r2SCAN+U run on Li₂Mn₅(PO₄)₄ (P-1) finished: energy above hull = 34 meV/atom, density = 3.38 g/cm³
r2SCAN run on NiAlAm₃S₇ (P6₃) finished: energy above hull = 18 meV/atom, cohesive energy = 4.57 eV/atom, density = 6.71 g/cm³, formation energy with spin-orbit coupling = -1.623 eV/atom
r2SCAN+rVV10 run on Tl₃In₃SnBr₈ (R-3m) finished: energy above hull = 83 meV/atom, cohesive energy = 2.80 eV/atom, density = 5.06 g/cm³, formation energy with spin-orbit coupling = -0.741 eV/atom
r2SCAN+rVV10 run on La₆SbP₄ (Cmcm) finished: energy above hull = 0.0 meV/atom, cohesive energy = 5.49 eV/atom, density = 5.45 g/cm³, formation energy with spin-orbit coupling = -1.643 eV/atom
r2SCAN+rVV10 run on MgSnF4 (C2) finished: energy above hull = 45 meV/atom, cohesive energy = 4.59 eV/atom, density = 4.42 g/cm³, formation energy with spin-orbit coupling = -3.108 eV/atom
r2SCAN+rVV10 run on Y₂TeS₂ (P-3m1) finished: energy above hull = 17 meV/atom, cohesive energy = 5.63 eV/atom, density = 4.66 g/cm³, formation energy with spin-orbit coupling = -2.160 eV/atom
r2SCAN+rVV10 run on Cs₄AuBr₂Cl (P2/m) finished: energy above hull = 61 meV/atom, cohesive energy = 3.03 eV/atom, density = 4.24 g/cm³, formation energy with spin-orbit coupling = -1.617 eV/atom
r2SCAN+rVV10 run on C20H12Cl2HgN2 (P2/c) finished: energy above hull = 339 meV/atom, cohesive energy = 5.20 eV/atom, density = 2.07 g/cm³, formation energy with spin-orbit coupling = 0.075 eV/atom